First-principles data

Q: What does r2SCAN, from the Fermi surface give for C15 Laves phase BaRh2?
A: The mean plasma energy ħω_p is 4.03 eV.

Q: What does DFT (PBEsol) give for intermetallic AgCuSn(001) surface [I4/mmm] (13.3 Å film)?
A: The workfunction is 4.54 eV.

Task: estimate the r2SCAN meta-GGA result for hauerite (manganese disulphide) [Pa-3].
Answer: highest magnetic moment on any atom 4.28 μ_B, μ_0M 0.00 T and energy of the lowest non-ferromagnetic order relative to the ferromagnetic state -115 meV per magnetic atom
As measured, MnS2 (Pa-3) has an ordered moment of 5 μB (for Mn, 4.2 K).

Q: What does r2SCAN meta-GGA give for tetraphosphorus hexaoxide [I-43m]?
A: The crystallographic density D_x is 1.74 g/cm3, the decomposition energy (negative if stable) is 198 meV per atom and the E_coh is 4.64 eV/atom.
When P4O6 (P21/m) is measured, the density is 2.135 g/cm³ (294 K, dilatometry) and the cohesive energy is 4393.7 kJ/mol (enthalpy of atomisation at 298 K).